Calculated properties

GGA-PBEsol run on Sr2CuZnSi2 in P-6m2, No. 187 finished: formation energy = -0.4 eV per atom